Simulation summary

| Compound | Symmetry | Theory | Pa 6d contribution to N(E<sub>F</sub>) in states per eV per Pa atom | Pa 5f contribution to N(E<sub>F</sub>) in states per eV per Pa atom | Zr 4d contribution to N(E<sub>F</sub>) in states per eV per Zr atom | Se 4p contribution to N(E<sub>F</sub>) in states per eV per Se atom |
|---|---|---|---|---|---|---|
| ZrPa<sub>2</sub>Na<sub>2</sub>Se<sub>6</sub> | C2/m | r²SCAN+rVV10 | 0.36 | 1.95 | 0.88 | 0.044 |